{"compound": "AlCuMgTe3", "space_group": "C2221, #20", "method": "r²SCAN+rVV10", "magnetic moment per formula unit [μB]": 0.00}
{"compound": "chromium nitride", "space_group": "I4/mmm, #139", "method": "TASK", "magnetic moment per formula unit [μB]": 0.00}
{"compound": "Ni12P5", "space_group": "I4/m, #87", "method": "r²SCAN", "total magnetic moment [μB per formula unit]": 0.00}
{"compound": "CrLu8O24Y7", "space_group": "P-3m1, #164", "method": "r²SCAN0", "magnetic moment per formula unit [μB]": 3.00}
{"compound": "MnS2Se4Ta2", "space_group": "P3m1, #156", "method": "GGA-PBEsol", "remark": "another spin order may be lower", "total magnetization [μB per formula unit]": 2.66}
{"compound": "BeCl4Tl2", "space_group": "Pnma, #62", "method": "r²SCAN", "total spin moment [μB per formula unit]": 0.00}
{"compound": "Hf2Ti5", "space_group": "R-3m, #166", "method": "r²SCAN", "net magnetisation per formula unit [Bohr magnetons]": 0.00}
{"compound": "Ba4PbSTe4", "space_group": "R3m, #160", "method": "r²SCAN+rVV10", "total spin moment [μB/formula unit]": 0.00}